Computed values

crystal	symmetry	method	result
orthorhombic S	C2221	r2SCAN+D3(BJ)	conventional cell volume 198.1 Å³; number of atoms in the cell 8
cubic AlCaIrZr	F-43m	MACE-MPA-0 (machine-learned potential)	conventional cell volume (16 atoms) 293.0 Å³
scheelite-type O4RbRe	-	r2SCAN	conventional cell volume (24 atoms) 451.7 Å³
rhombohedral C3Si3Sn2Zr2	R3m	MACE-MPA-0 (machine-learned potential)	conventional cell volume (hexagonal axes) 515.0 Å³; number of atoms in the cell 30
B1 InN	-	PET-MAD-S 1.6 (machine-learned potential)	conventional cell volume (8 atoms) 100.7 Å³
HfTaCo	Fddd	PBE	conventional cell volume 796.8 Å³; number of formula units Z 16
tetragonal AsGaIn2P2	I-4m2	PBEsol	conventional cell volume (Z = 2) 292.7 Å³; volume per atom 24.39 Å³
tetragonal Fe2LaO6Y	P4/mmm	PBE	conventional cell volume (10 atoms) 111.8 Å³
rhombohedral C2SiTi	R3m	PET-MAD-S 1.6 (machine-learned potential)	conventional cell volume (hexagonal axes) 140.0 Å³; number of formula units Z 3
orthorhombic BaCu2Zn5	Immm	r2SCAN	conventional cell volume (16 atoms) 295.0 Å³; volume per atom 18.44 Å³
scheelite-type MoO4Sr	-	PBE	conventional cell volume 364.8 Å³; number of atoms in the cell 24; volume per atom 15.20 Å³
zircon GdO4V	-	r2SCAN	conventional cell volume (Z = 4) 330.0 Å³; volume per atom 13.75 Å³